Computed values

[DFT-r2SCAN] Cs2NaMoF6 [Fm-3m]: cell volume V (Z = 4) = 689.2 Å³, volume per atom = 17.23 Å³
[PET-OMat-S (machine-learned potential)] TaNbC2 [P-6m2]: cell volume V = 46.73 Å³, number of formula units Z = 1
[DFT (LDA)] ZrTiSnSe6 [P3m1, No. 156]: cell volume V = 206.1 Å³, number of atoms in the cell = 9, volume per atom = 22.90 Å³
[DFT-PBE] TaWMoAs3 [Pm, No. 6]: cell volume V = 101.3 Å³, number of atoms in the cell = 6
[r2SCAN+rVV10] Sn2TaO6 [Pnna, No. 52]: cell volume V (Z = 8) = 894.2 Å³
[DFT-PBE] TbCo8As2P3 [Pmmn, No. 59]: cell volume V = 356.4 Å³, number of atoms in the cell = 28
[DFT-PBEsol] Yb4P2O [I4/mmm, No. 139]: cell volume V = 280.2 Å³, number of formula units Z = 2
[DFT-r2SCAN] CuNiZn2Si [P2/m]: cell volume V (10 atoms) = 132.7 Å³
[DFT-r2SCAN] SnGeTe2 [R3m, No. 160]: cell volume V (hexagonal axes) = 1464 Å³, number of formula units Z = 12
[WC] WO3 [P4/nmm, No. 129]: cell volume V = 111.8 Å³, number of atoms in the cell = 8, volume per atom = 13.98 Å³
[PET-OMAD-S (machine-learned potential)] CaSnPb2 [P4/mmm, No. 123]: cell volume V = 111.3 Å³, number of formula units Z = 1
[MACE-MPA-0 (machine-learned potential)] Lu5Ir2 [C2/c, No. 15]: cell volume V = 688.1 Å³, number of formula units Z = 4, volume per atom = 24.58 Å³
[DFT-PBEsol] Zn2SeTe [R3m]: cell volume V (hexagonal axes) = 301.8 Å³, number of formula units Z = 3
[r2SCAN+rVV10] Gd2Os [I4/mmm, No. 139]: cell volume V = 153.5 Å³, number of atoms in the cell = 6
[GFN1-xTB (tight binding)] ordered Ge0.125Si0.875 [Amm2, No. 38]: cell volume V = 356.2 Å³, number of atoms in the cell = 16
[DFT-PBEsol] Sn3SSeTe [I4mm, No. 107]: cell volume V (Z = 2) = 327.4 Å³
[DFT-PBEsol] HfWPt4 [Pmmm, No. 47]: cell volume V = 94.04 Å³, number of atoms in the cell = 6
[DFT-r2SCAN] SrNiAl2 [R-3m, No. 166]: cell volume V (hexagonal axes, 12 atoms) = 263.3 Å³, volume per atom = 21.95 Å³
[DFT-PBEsol] CaZrN2 [R-3m, No. 166]: cell volume V (hexagonal axes) = 155.9 Å³, number of atoms in the cell = 12
[r2SCAN+D3(BJ)-ATM] WOCl4 [P-1, No. 2]: cell volume V = 292.5 Å³, number of atoms in the cell = 12
[DFT-r2SCAN] CaPt3ZnAl [P2/m]: cell volume V (6 atoms) = 105.4 Å³, volume per atom = 17.57 Å³
[MACE-MPA-0 (machine-learned potential)] In5P4Sb [I-4]: cell volume V = 563.3 Å³, number of atoms in the cell = 20
[r2SCAN+rVV10] ordered Mg0.5Zn1.5Pt [P6/mmm, No. 191]: cell volume V (6 atoms) = 95.94 Å³
[MACE-MPA-0 (machine-learned potential)] Ti2NbSn [Cmcm, No. 63]: cell volume V (16 atoms) = 287.7 Å³, volume per atom = 17.98 Å³
[DFT-PBEsol] ordered Al0.75Ga0.25As0.75Sb0.25 [Pm, No. 6]: cell volume V (8 atoms) = 194.6 Å³, volume per atom = 24.33 Å³
[vdW-DF2] Na3AsS2Se2 [P21]: cell volume V (Z = 2) = 415.0 Å³, volume per atom = 25.94 Å³
[LC-ωPBE] CsRbPdCl4 [Pmmm, No. 47]: cell volume V (7 atoms) = 251.1 Å³
[DFT-r2SCAN] Sn2C [P3m1, No. 156]: cell volume V (72 atoms) = 2031 Å³
[PET-OMat-S+D3(BJ) (machine-learned potential)] zinc-blende GaSb [F-43m]: cell volume V = 230.3 Å³, number of atoms in the cell = 8
[DFT-PBEsol] Ge3STe2 [I4/mmm, No. 139]: cell volume V (Z = 2) = 283.5 Å³, volume per atom = 23.62 Å³
[DFT-PBE] PtAu [R-3m, No. 166]: cell volume V (hexagonal axes) = 99.75 Å³, number of atoms in the cell = 6
[DFT-PBEsol] B2PSb [R3m, No. 160]: cell volume V (hexagonal axes) = 351.0 Å³, number of atoms in the cell = 24